crystal, space group, system, method, result
Mg3La4Sc(110), P4/mmm, slab thickness = 13.7 Å, HSE06, density of states N(E) averaged over approximately EF ± 0.2 eV 0.961 states/eV per atom
CaGeSeO6, P-31c, -, r2SCAN, calculated electronic band gap 3.7 eV
Ir4Cu3, R3, P = 20 GPa, LDA, density of states N(E) averaged over approximately EF ± 0.2 eV 0.894 states/eV per atom
Ca3CuGa3Ge2, P-62m, -, r2SCAN, principal component of the electric field gradient at the germanium site -16.7 ×10²¹ V/m²; η of the EFG at Ge 0.00; Ge quadrupolar coupling constant CQ (absolute value) 79.3 MHz; highest zero-field quadrupole resonance frequency of the Ge nuclei 13.2 MHz
Sr3Pt2O6, C2/c, -, r2SCAN, F_vib including zero-point energy at 50 K 55 meV per atom; F_vib including zero-point energy at 100 K 53 meV per atom; F_vib including zero-point energy at 200 K 41 meV per atom; F_vib including zero-point energy at 298 K 20 meV per atom; F_vib including zero-point energy at 600 K -81 meV per atom; F_vib including zero-point energy at 1000 K -272 meV per atom
KNa3Pa2S6, C2/m, -, r2SCAN, distance to the convex hull 67 meV per atom; crystal binding energy relative to isolated atoms 4.59 eV/atom; mass density 4.22 g/cm3; formation energy E_f calculated with spin–orbit coupling (SOC) -1.704 eV/atom
KAg2CuCl6, P1, -, r²SCAN+U+rVV10, magnetic moment 0.1 μB/atom
Ni2GaSnAl, P2/m, "(1,1) superlattice", HSE06, volume per atom 15 Å³/atom